Simulation summary

[r2SCAN+SOC] Ca2AsI [R-3m]: Seebeck coefficient at zero doping and 900 K with 1/τ(E) ∝ DOS(E) = -880 μV/K
[r2SCAN+SOC] Ag3InGa2Se6 [I-4] (remark: The undoped crystal's own electrons and holes change the coefficient by 10 μV/K or more up to 10¹⁹ per cm³ at 900 K, and the second set's often at heavier doping and lower temperature too. Those values, of which some even have their sign reversed, hang on the gap, and on giving electrons and holes the same relaxation time. r2SCAN usually makes a gap too narrow. HSE06 gives these bands a gap of 1.21 eV): Seebeck coefficient at zero doping and 600 K with 1/τ(E) ∝ DOS(E) = -557 μV/K, Seebeck coefficient at zero doping and 900 K with 1/τ(E) ∝ DOS(E) = -355 μV/K
[HSE06+SOC] MgSnTe2 [R-3m]: Seebeck coefficient at zero doping and 300 K with 1/τ(E) ∝ DOS(E) = 3 μV/K, Seebeck coefficient at zero doping and 600 K with 1/τ(E) ∝ DOS(E) = 20 μV/K, Seebeck coefficient at zero doping and 900 K with 1/τ(E) ∝ DOS(E) = 23 μV/K
[r2SCAN+SOC] half-Heusler ScPtBi (remark: The undoped crystal's own electrons and holes change the coefficient by 10 μV/K or more up to 10¹⁹ per cm³ at 300 K, up to 10²⁰ at 600 K and up to 10²⁰ at 900 K, and the second set's often at heavier doping and lower temperature too. Those values, of which some even have their sign reversed, hang on the gap, and on giving electrons and holes the same relaxation time. HSE06 gives these bands no gap): Seebeck coefficient at zero doping and 300 K with 1/τ(E) ∝ DOS(E) = -30 μV/K, Seebeck coefficient at zero doping and 600 K with 1/τ(E) ∝ DOS(E) = -15 μV/K, Seebeck coefficient at zero doping and 900 K with 1/τ(E) ∝ DOS(E) = -3 μV/K
[r2SCAN+SOC] Nb2Ru3Si2 [R3m] (remark: The undoped crystal's own electrons and holes change the coefficient by 10 μV/K or more up to 10¹⁸ per cm³ at 300 K, up to 10²⁰ at 600 K and up to 10²⁰ at 900 K, and the second set's often at heavier doping and lower temperature too. Those values, of which some even have their sign reversed, hang on the gap, and on giving electrons and holes the same relaxation time. HSE06 gives these bands a gap of 0.65 eV): Seebeck coefficient at zero doping and 300 K with 1/τ(E) ∝ DOS(E) = -310 μV/K, Seebeck coefficient at zero doping and 600 K with 1/τ(E) ∝ DOS(E) = -220 μV/K, Seebeck coefficient at zero doping and 900 K with 1/τ(E) ∝ DOS(E) = -178 μV/K
[r2SCAN+SOC] Ag2ZnIn2S5 [Cm] (remark: The undoped crystal's own electrons and holes change the coefficient by 10 μV/K or more up to 10¹⁸ per cm³ at 600 K and up to 10¹⁹ at 900 K, and the second set's often at heavier doping and lower temperature too. Those values, of which some even have their sign reversed, hang on the gap, and on giving electrons and holes the same relaxation time. r2SCAN usually makes a gap too narrow. HSE06 gives these bands a gap of 1.25 eV): Seebeck coefficient at zero doping and 600 K with 1/τ(E) ∝ DOS(E) = -492 μV/K, Seebeck coefficient at zero doping and 900 K with 1/τ(E) ∝ DOS(E) = -330 μV/K
[HSE06+SOC] CdZnSe2 [Pmn2_1]: Seebeck coefficient at zero doping and 900 K with 1/τ(E) ∝ DOS(E) = -996 μV/K
[r2SCAN+SOC] ThReB4 [Cmmm] (remark: The undoped crystal's own electrons and holes change the coefficient by 10 μV/K or more up to 10²¹ per cm³ at 300 K, up to 10²¹ at 600 K and up to 10²¹ at 900 K, and the second set's often at heavier doping and lower temperature too. Those values, of which some even have their sign reversed, hang on the overlap, and on giving electrons and holes the same relaxation time. r2SCAN can close a real gap. HSE06 gives these bands no gap): Seebeck coefficient at zero doping and 300 K with 1/τ(E) ∝ DOS(E) = -12 μV/K, Seebeck coefficient at zero doping and 600 K with 1/τ(E) ∝ DOS(E) = -19 μV/K, Seebeck coefficient at zero doping and 900 K with 1/τ(E) ∝ DOS(E) = -22 μV/K
[r2SCAN+SOC] CaMgTe2 [R-3m]: Seebeck coefficient at zero doping and 900 K with 1/τ(E) ∝ DOS(E) = 29 μV/K
[r2SCAN+SOC] In4SnS8 [R3m] (remark: The undoped crystal's own electrons and holes change the coefficient by 10 μV/K or more up to 10¹⁸ per cm³ at 600 K and up to 10¹⁹ at 900 K, and the second set's often at heavier doping and lower temperature too. Those values, of which some even have their sign reversed, hang on the gap, and on giving electrons and holes the same relaxation time. r2SCAN usually makes a gap too narrow. HSE06 gives these bands a gap of 1.26 eV): Seebeck coefficient at zero doping and 600 K with 1/τ(E) ∝ DOS(E) = -539 μV/K, Seebeck coefficient at zero doping and 900 K with 1/τ(E) ∝ DOS(E) = -332 μV/K
[r2SCAN+SOC] ZrS3 [Cmcm] (remark: The undoped crystal's own electrons and holes change the coefficient by 10 μV/K or more up to 10¹⁸ per cm³ at 900 K, and the second set's often at heavier doping and lower temperature too. Those values hang on the gap, and on giving electrons and holes the same relaxation time. r2SCAN usually makes a gap too narrow. HSE06 gives these bands a gap of 1.82 eV): Seebeck coefficient at zero doping and 900 K with 1/τ(E) ∝ DOS(E) = -636 μV/K
[HSE06+SOC] CoSc7Cl12 [R-3] (remark: The electrons are so heavy that they may hop rather than move in bands, which the calculation assumes): Seebeck coefficient at zero doping and 600 K with 1/τ(E) ∝ DOS(E) = 540 μV/K, Seebeck coefficient at zero doping and 900 K with 1/τ(E) ∝ DOS(E) = 387 μV/K
[r2SCAN+SOC] Ag2HfTeO6 [R3] (remark: The undoped crystal's own electrons and holes change the coefficient by 10 μV/K or more up to 10¹⁹ per cm³ at 900 K, and the second set's often at heavier doping and lower temperature too. Those values, of which some even have their sign reversed, hang on the gap, and on giving electrons and holes the same relaxation time. r2SCAN usually makes a gap too narrow. HSE06 gives these bands a gap of 2.31 eV): Seebeck coefficient at zero doping and 900 K with 1/τ(E) ∝ DOS(E) = -573 μV/K
[HSE06+SOC] Y4N2Te2S [C2/m]: Seebeck coefficient at zero doping and 900 K with 1/τ(E) ∝ DOS(E) = 350 μV/K
[r2SCAN+SOC] Hg5Te4Se [R3m] (remark: The undoped crystal's own electrons and holes change the coefficient by 10 μV/K or more up to 10¹⁹ per cm³ at 300 K, up to 10²⁰ at 600 K and up to 10²⁰ at 900 K, and the second set's often at heavier doping and lower temperature too. Those values, of which some even have their sign reversed, hang on the overlap, and on giving electrons and holes the same relaxation time. r2SCAN can close a real gap. HSE06 gives these bands no gap): Seebeck coefficient at zero doping and 600 K with 1/τ(E) ∝ DOS(E) = -61 μV/K, Seebeck coefficient at zero doping and 900 K with 1/τ(E) ∝ DOS(E) = -82 μV/K
[HSE06+SOC] YNiSb [F-43m]: Seebeck coefficient at zero doping and 300 K with 1/τ(E) ∝ DOS(E) = 603 μV/K, Seebeck coefficient at zero doping and 600 K with 1/τ(E) ∝ DOS(E) = 303 μV/K, Seebeck coefficient at zero doping and 900 K with 1/τ(E) ∝ DOS(E) = 200 μV/K